DFT results

Crystal, Space group, System, Method, Remark, Result
Hf20Si18.5O30.8N30.8 glass, -, -, r²SCAN+rVV10, a learned potential made the glass, density 6.89 g/cm³
orthorhombic URb2Cl5, "Pnma, orthorhombic", -, r²SCAN+U shifted to the HSE06 gap, -, onset of direct absorption at 1 per μm 3.29 eV; calculated onset above band gap 0.00 eV; onset of direct absorption at 10 per μm 3.87 eV; direct absorption at 589 nm 0.00 per μm; efficiency of an ideal solar cell 0.5 μm thick by direct absorption 2.2 %
orthorhombic ScY2Ge2, "Immm, orthorhombic", -, DFT-r2SCAN, -, energy of formation -0.88 eV per atom
Zr-Ba-O glass (cation ratio Zr:Ba = 56:44), -, -, r²SCAN+rVV10, a learned potential made the glass; this method failed its lab check; its conductivities tend to be low, Allen-Feldman thermal conductivity at 300 K 0.609 W/(m K); thermal diffusivity at 300 K 0.304 mm²/s
MoWTe4, P-6m2, -, r²SCAN+rVV10, -, volume 25.8 Å³ per atom
orthorhombic Ru3MnHf4, "Pmmm, orthorhombic", -, DFT-r2SCAN, -, shear modulus 103 GPa; Young's modulus 262 GPa; Poisson ratio 0.28; density 13.5 g/cm³; hydrostatic bulk modulus 199 GPa; universal anisotropy index 0.38
orthorhombic ZnCuHf2, "Amm2, orthorhombic", -, DFT-r2SCAN, -, volume 17.5 Å³ per atom
BiCuO2, P21/m, Cu on Bi's site, r²SCAN+rVV10 with HSE06 band edges, further charges may be stable, relaxation energy (electron capture at charge 0) 0.32 eV; mean phonon energy (electron capture at charge 0) 53 meV; lower bound on the Huang Rhys factor (electron capture at charge 0) 6.1
tetragonal BeAg2SiTe4, "I-4, tetragonal", -, "strained cells' levels (r²SCAN, without spin-orbit coupling)", -, electrons' deformation potential 3.4 eV
hexagonal LiScO2, "P6_3/mmc, hexagonal", -, MACE-MPA-0 (machine-learned potential), -, energy of formation -2.98 eV per atom
MoCo2Zn2, Cmmm, -, DFT-r2SCAN, -, volume 13.3 Å³ per atom
cubic MoSi, "P2_13, cubic", -, DFT-r2SCAN, -, volume 14.3 Å³ per atom